First-principles data

When PdAl2F8 in C2/m is calculated with DFT-r2SCAN, the unit cell volume (Z = 2) is 284.9 Å³ and the volume per atom is 12.95 Å³.
We ran DFT-r2SCAN on YNi₄Ge₂ in P4₂/mnm and found that its unit cell volume is 194.9 Å³, its number of atoms in the cell is 14 and its volume per atom is 13.92 Å³.
When Mo4AlC3 in P63/mmc is calculated with DFT-r2SCAN, the unit cell volume is 193.8 Å³ and the number of formula units Z is 2.
We ran DFT-PBEsol on Ni₄GeSi₃ in Pm and found that its unit cell volume (8 atoms) is 97.12 Å³.
We ran DFT-r2SCAN on MgGaGe in R3̄m and found that its unit cell volume (hexagonal axes, Z = 6) is 376.7 Å³.
When LiTl₂FeCl₆ in P2₁/c is calculated with r2SCAN+U+rVV10, the unit cell volume (Z = 2) is 467.0 Å³ and the volume per atom is 23.35 Å³.
We ran EAM (force field) on Co₂PdNi₂ in C2/m and found that its unit cell volume (10 atoms) is 119.2 Å³.
We ran MACE-MPA-0 (machine-learned potential) on antiperovskite Ti₃InN and found that its unit cell volume is 74.65 Å³ and its number of atoms in the cell is 5.
We ran DFT-r2SCAN on MgS in I4cm and found that its unit cell volume is 406.6 Å³ and its number of atoms in the cell is 16.
We ran SevenNet-0 (machine-learned potential) on TaTi3CN3 in P-6m2 and found that its unit cell volume (Z = 1) is 94.45 Å³ and its volume per atom is 11.81 Å³.
When AgGa₂As₂ in Cmmm is calculated with DFT-r2SCAN, the unit cell volume is 194.9 Å³ and the number of formula units Z is 2.
When half-Heusler NiMnSb is calculated with MACE-MPA-0 (machine-learned potential), the unit cell volume (Z = 4) is 207.7 Å³.
When Cs₂RbFeF₆ in Fm3̄m is calculated with CHGNet 0.3.0 (machine-learned potential), the unit cell volume is 824.5 Å³ and the number of atoms in the cell is 40.
When ZrPd₇As₂ in I4/mmm is calculated with DFT-r2SCAN, the unit cell volume (Z = 2) is 330.0 Å³ and the volume per atom is 16.50 Å³.
When SrCaLa₄In₂N₂ in I4/mmm is calculated with DFT-r2SCAN, the unit cell volume is 538.1 Å³ and the number of formula units Z is 2.
When WReS₄ in P6̄m2 is calculated with PBE+D3(BJ), the unit cell volume (Z = 1) is 102.9 Å³.
We ran r2SCAN+D3(BJ)-ATM on Sr2GeO4 in Fddd and found that its unit cell volume is 890.1 Å³, its number of formula units Z is 8 and its volume per atom is 15.90 Å³.
When La₃Pt₂ in R3̄ is calculated with DFT-r2SCAN, the unit cell volume (hexagonal axes) is 1259 Å³ and the number of atoms in the cell is 45.
We ran DFT-r2SCAN on Mn2Ir in P4/mmm and found that its unit cell volume (12 atoms) is 166.7 Å³.
When SrZrSO₆ in P312 is calculated with DFT (LDA), the unit cell volume is 113.4 Å³, the number of formula units Z is 1 and the volume per atom is 12.60 Å³.
When TiNiIn in P6₃/mmc is calculated with MACE-MPA-0 (machine-learned potential), the unit cell volume (Z = 2) is 94.50 Å³ and the volume per atom is 15.75 Å³.
When Sn₇C in Pm is calculated with DFT-PBEsol, the unit cell volume is 232.8 Å³ and the number of formula units Z is 1.
We ran DFT-PBEsol on CsLiH₂ in R3m and found that its unit cell volume (hexagonal axes, 12 atoms) is 216.3 Å³.
We ran r2SCAN+SOC on CdCuSb2 in Amm2 and found that its unit cell volume (8 atoms) is 201.5 Å³ and its volume per atom is 25.19 Å³.
We ran r2SCAN+rVV10 on C₂₃H₁₆ in P2₁ and found that its unit cell volume is 719.9 Å³ and its number of formula units Z is 2.
When Y₂CS in R3m is calculated with DFT-r2SCAN, the unit cell volume (hexagonal axes) is 229.9 Å³ and the number of formula units Z is 3.
We ran optB88-vdW on GeO in Pmn2₁ and found that its unit cell volume is 67.18 Å³ and its number of atoms in the cell is 4.
We ran r2SCAN+rVV10 on Y₄GeTe₂S in P2/m and found that its unit cell volume is 208.4 Å³ and its number of atoms in the cell is 8.
We ran DFT-r2SCAN on BiSbO4 in P-1 and found that its unit cell volume (Z = 4) is 321.6 Å³ and its volume per atom is 13.40 Å³.
We ran DFT-PBE on Ge3Hf3N8 in Pm and found that its unit cell volume is 206.0 Å³ and its number of formula units Z is 1.
We ran DFT-PBE on CeMg₂Si₂ in P4/mmm and found that its unit cell volume (5 atoms) is 103.9 Å³.
We ran DFT (LDA) on MnI₂ in C2/m and found that its unit cell volume (Z = 2) is 185.3 Å³ and its volume per atom is 30.89 Å³.